[r2SCAN] BaTiP2 (P4/nmm): volume of the conventional unit cell = 205.1 Å³, number of formula units Z = 2
[PET-OMAD-S (machine-learned potential)] PdIr₃ (Pm-3m): volume of the conventional unit cell = 56.48 Å³, number of atoms in the cell = 4, volume per atom = 14.12 Å³
[r2SCAN+rVV10] SnMn₃ (P6₃/mmc) (remark: doubtful): volume of the conventional unit cell (8 atoms) = 129.4 Å³
[OFR2] GaNiPdTi (F-43m): volume of the conventional unit cell = 217.1 Å³, number of formula units Z = 4
[LDA] Cs2FI (P4/mbm): volume of the conventional unit cell (8 atoms) = 291.5 Å³
[r2SCAN] Ga₂Co₅Mn (R-3m): volume of the conventional unit cell (hexagonal axes, 24 atoms) = 276.7 Å³, volume per atom = 11.53 Å³
[SevenNet-0 (machine-learned potential)] ilmenite-type ZnSiO₃ (R-3): volume of the conventional unit cell (hexagonal axes, 30 atoms) = 280.8 Å³
[r2SCAN] W2As3 (C2/m): volume of the conventional unit cell = 355.0 Å³, number of formula units Z = 4, volume per atom = 17.75 Å³
[PBEsol] CuIr₆Fe (P4/mmm): volume of the conventional unit cell = 107.9 Å³, number of atoms in the cell = 8
[r2SCAN+D3(BJ)] zinc-blende GaN (F-43m): volume of the conventional unit cell (8 atoms) = 92.89 Å³, volume per atom = 11.61 Å³
[PET-OMat-S (machine-learned potential)] NbInTlLiTe₄ (I222): volume of the conventional unit cell = 530.3 Å³, number of atoms in the cell = 16, volume per atom = 33.14 Å³
[HISS] Ta₂ZrC (Cmmm): volume of the conventional unit cell (8 atoms) = 129.4 Å³